Computed values

- Ge30Sb21S49 glass: r²SCAN with HSE06's shift (remark: a learned potential made the glass; this method failed a lab check: Tauc gap, between like materials) theoretical band gap energy by the Tauc method 1.06 eV
- amorphous Y62Sc38 oxide: r²SCAN with HSE06's shift (remark: a learned potential made the glass) theoretical band gap energy by the Tauc method 5.393 eV, refractive index (633 nm) 2.024
- Hf0.54Y0.3Al0.16O0.885N0.59 glass: r²SCAN with HSE06's shift (remark: a learned potential made the glass) theoretical band gap energy by the Tauc method 3.601 eV, refractive index (633 nm) 2.281
- 81TiO2·19La2O3 glass: r²SCAN with HSE06's shift (remark: a learned potential made the glass) theoretical band gap energy by the Tauc method 4.24 eV, refractive index (633 nm) 2.270
- amorphous Si71P29 oxide: r²SCAN with HSE06's shift (remark: a learned potential made the glass) theoretical band gap energy by the Tauc method 7.476 eV, refractive index (633 nm) 1.493
- Ge22Sb20Te48Se10 glass: r²SCAN with HSE06's shift (remark: a learned potential made the glass; this method failed a lab check: Tauc gap, between like materials) theoretical band gap energy by the Tauc method 0.749 eV
- Si0.86Ca0.14O0.507N0.902 glass: r²SCAN with HSE06's shift (remark: a learned potential made the glass) theoretical band gap energy by the Tauc method 4.960 eV, refractive index (633 nm) 1.883
- Ge36As20Te19Se25 glass: r²SCAN with HSE06's shift (remark: a learned potential made the glass; this method failed a lab check: Tauc gap, between like materials) theoretical band gap energy by the Tauc method 0.644 eV